## monoclinic Rb4Zr6CCl18 in #12
r2SCAN+rVV10 results
Rb-site Vzz: -2.96 ×10²¹ V/m²
electric field gradient asymmetry η at the rubidium nucleus: 0.73
modulus of the rubidium nuclear quadrupole coupling e²Qq/h: 9.55 MHz
highest nuclear quadrupole resonance frequency of rubidium: 5.18 MHz
C-site Vzz: 0.092 ×10²¹ V/m²
electric field gradient asymmetry η at the carbon nucleus: 0.16

## monoclinic Rb2CeYS4 in #10
r2SCAN+rVV10 results
Y-site Vzz: 2.43 ×10²¹ V/m²
electric field gradient asymmetry η at the yttrium nucleus: 0.01

## monoclinic La6Ru2Zn in #12
r2SCAN results
Ru-site Vzz: 15.4 ×10²¹ V/m²
electric field gradient asymmetry η at the ruthenium nucleus: 0.15
modulus of the ruthenium nuclear quadrupole coupling e²Qq/h: 171 MHz
highest nuclear quadrupole resonance frequency of ruthenium: 51.1 MHz
Zn-site Vzz: 1.52 ×10²¹ V/m²
electric field gradient asymmetry η at the zinc nucleus: 0.68

## tetragonal Zr5Ag in #123
r2SCAN results
Ag-site Vzz: -5.57 ×10²¹ V/m²
electric field gradient asymmetry η at the silver nucleus: 0.00

## orthorhombic Ti2Ir5Pt in #55
r2SCAN results
Ti-site Vzz: -0.16 ×10²¹ V/m²
electric field gradient asymmetry η at the titanium nucleus: 0.96
modulus of the titanium nuclear quadrupole coupling e²Qq/h: 0.978 MHz
highest nuclear quadrupole resonance frequency of titanium: 0.189 MHz

## triclinic CaFeV(P2O7)2 in #1
r2SCAN+U results
Ca-site Vzz: 3.94 ×10²¹ V/m²
electric field gradient asymmetry η at the calcium nucleus: 0.97
modulus of the calcium nuclear quadrupole coupling e²Qq/h: 3.89 MHz
highest nuclear quadrupole resonance frequency of calcium: 0.749 MHz
Fe-site Vzz: 2.49 ×10²¹ V/m²
electric field gradient asymmetry η at the iron nucleus: 0.42

## orthorhombic MoPt2Ge2Si in #26
r2SCAN results
Mo-site Vzz: -4.07 ×10²¹ V/m²
electric field gradient asymmetry η at the molybdenum nucleus: 0.49
modulus of the molybdenum nuclear quadrupole coupling e²Qq/h: 2.17 MHz
highest nuclear quadrupole resonance frequency of molybdenum: 0.623 MHz
Si-site Vzz: 3.36 ×10²¹ V/m²
electric field gradient asymmetry η at the silicon nucleus: 0.78

## monoclinic CoGa2Cl8 in #15
r2SCAN+U+rVV10 results
Co-site Vzz: 8.60 ×10²¹ V/m²
electric field gradient asymmetry η at the cobalt nucleus: 0.26
modulus of the cobalt nuclear quadrupole coupling e²Qq/h: 87.4 MHz
highest nuclear quadrupole resonance frequency of cobalt: 18.6 MHz
Ga-site Vzz: -5.00 ×10²¹ V/m²
electric field gradient asymmetry η at the gallium nucleus: 0.58

## monoclinic RhPtSb6 in #12
r2SCAN+rVV10 results
Rh-site Vzz: -2.16 ×10²¹ V/m²
electric field gradient asymmetry η at the rhodium nucleus: 0.28

## tetragonal CaCu9Cd2 in #127
r2SCAN results
Ca-site Vzz: -1.02 ×10²¹ V/m²
electric field gradient asymmetry η at the calcium nucleus: 0.00
modulus of the calcium nuclear quadrupole coupling e²Qq/h: 1.00 MHz
highest nuclear quadrupole resonance frequency of calcium: 0.215 MHz
Cd-site Vzz: 4.33 ×10²¹ V/m²
electric field gradient asymmetry η at the cadmium nucleus: 1

## Li4MgGe2S7 in Cc
r2SCAN results
Mg-site Vzz: 0.54 ×10²¹ V/m²
electric field gradient asymmetry η at the magnesium nucleus: 0.25
modulus of the magnesium nuclear quadrupole coupling e²Qq/h: 2.62 MHz
highest nuclear quadrupole resonance frequency of magnesium: 0.776 MHz

## triclinic FeAlW2O8 in #2
r2SCAN+U results
Fe-site Vzz: -2.96 ×10²¹ V/m²
electric field gradient asymmetry η at the iron nucleus: 0.79
Al-site Vzz: 1.21 ×10²¹ V/m²
electric field gradient asymmetry η at the aluminum nucleus: 0.25
modulus of the aluminum nuclear quadrupole coupling e²Qq/h: 4.30 MHz
highest nuclear quadrupole resonance frequency of aluminum: 1.27 MHz

## triclinic CuTeF6 in #2
r2SCAN+U results
Cu-site Vzz: 29.4 ×10²¹ V/m²
electric field gradient asymmetry η at the copper nucleus: 0.05
modulus of the copper nuclear quadrupole coupling e²Qq/h: 157 MHz
highest nuclear quadrupole resonance frequency of copper: 78.4 MHz
Te-site Vzz: 9.29 ×10²¹ V/m²
electric field gradient asymmetry η at the tellurium nucleus: 0.15

## orthorhombic V3CSb in #63
r2SCAN results
C-site Vzz: -0.26 ×10²¹ V/m²
electric field gradient asymmetry η at the carbon nucleus: 0.31
Sb-site Vzz: 18.1 ×10²¹ V/m²
electric field gradient asymmetry η at the antimony nucleus: 0.46
modulus of the antimony nuclear quadrupole coupling e²Qq/h: 237 MHz
highest nuclear quadrupole resonance frequency of antimony: 68.5 MHz

## Ag2HgSiTe2Se2 in C2
r2SCAN+rVV10 results
Ag-site Vzz: -6.76 ×10²¹ V/m²
electric field gradient asymmetry η at the silver nucleus: 0.70
Si-site Vzz: -1.04 ×10²¹ V/m²
electric field gradient asymmetry η at the silicon nucleus: 0.48
Te-site Vzz: -38.2 ×10²¹ V/m²
electric field gradient asymmetry η at the tellurium nucleus: 0.80

## rhombohedral Sr2MgNi16 in #160
r2SCAN results
Mg-site Vzz: 1.21 ×10²¹ V/m²
electric field gradient asymmetry η at the magnesium nucleus: 0.00
modulus of the magnesium nuclear quadrupole coupling e²Qq/h: 5.82 MHz
highest nuclear quadrupole resonance frequency of magnesium: 1.75 MHz

## K2TiSi6O15 in P-1
r2SCAN results
K-site Vzz: -1.06 ×10²¹ V/m²
electric field gradient asymmetry η at the potassium nucleus: 0.99
modulus of the potassium nuclear quadrupole coupling e²Qq/h: 1.55 MHz
highest nuclear quadrupole resonance frequency of potassium: 0.891 MHz
Ti-site Vzz: 2.05 ×10²¹ V/m²
electric field gradient asymmetry η at the titanium nucleus: 0.44

## tetragonal SmAlGe in #109
r2SCAN results
Al-site Vzz: -0.29 ×10²¹ V/m²
electric field gradient asymmetry η at the aluminum nucleus: 0.50
modulus of the aluminum nuclear quadrupole coupling e²Qq/h: 1.04 MHz
highest nuclear quadrupole resonance frequency of aluminum: 0.299 MHz
Ge-site Vzz: -1.86 ×10²¹ V/m²
electric field gradient asymmetry η at the germanium nucleus: 0.36

## monoclinic Y4Cu2S in #12
r2SCAN results
Cu-site Vzz: -5.39 ×10²¹ V/m²
electric field gradient asymmetry η at the copper nucleus: 0.25
modulus of the copper nuclear quadrupole coupling e²Qq/h: 28.7 MHz
highest nuclear quadrupole resonance frequency of copper: 14.5 MHz
S-site Vzz: -0.81 ×10²¹ V/m²
electric field gradient asymmetry η at the sulfur nucleus: 0.23

## orthorhombic Pd6Cu2Al in #69
r2SCAN results
Cu-site Vzz: -1.07 ×10²¹ V/m²
electric field gradient asymmetry η at the copper nucleus: 0.20
modulus of the copper nuclear quadrupole coupling e²Qq/h: 5.71 MHz
highest nuclear quadrupole resonance frequency of copper: 2.87 MHz
Al-site Vzz: -0.51 ×10²¹ V/m²
electric field gradient asymmetry η at the aluminum nucleus: 0.13

## triclinic GaAsSeS3 in #1
r2SCAN+rVV10 results
Ga-site Vzz: 2.39 ×10²¹ V/m²
electric field gradient asymmetry η at the gallium nucleus: 0.18
modulus of the gallium nuclear quadrupole coupling e²Qq/h: 9.89 MHz
highest nuclear quadrupole resonance frequency of gallium: 4.97 MHz
As-site Vzz: -1.45 ×10²¹ V/m²
electric field gradient asymmetry η at the arsenic nucleus: 0.34

## LaRh6SiSb3 in P-6m2
r2SCAN results
Sb-site Vzz: 11.1 ×10²¹ V/m²
electric field gradient asymmetry η at the antimony nucleus: 0.42
modulus of the antimony nuclear quadrupole coupling e²Qq/h: 145 MHz
highest nuclear quadrupole resonance frequency of antimony: 42.1 MHz

## monoclinic RbAgAu2S2 in #12
r2SCAN+rVV10 results
S-site Vzz: -5.17 ×10²¹ V/m²
electric field gradient asymmetry η at the sulfur nucleus: 0.08
modulus of the sulfur nuclear quadrupole coupling e²Qq/h: 8.68 MHz
highest nuclear quadrupole resonance frequency of sulfur: 4.35 MHz

## cubic ScFeZn4 in #216
r2SCAN results
Sc-site Vzz: 0.57 ×10²¹ V/m²
electric field gradient asymmetry η at the scandium nucleus: 0.00
modulus of the scandium nuclear quadrupole coupling e²Qq/h: 3.04 MHz
highest nuclear quadrupole resonance frequency of scandium: 0.652 MHz
Fe-site Vzz: 3.39 ×10²¹ V/m²
electric field gradient asymmetry η at the iron nucleus: 0.00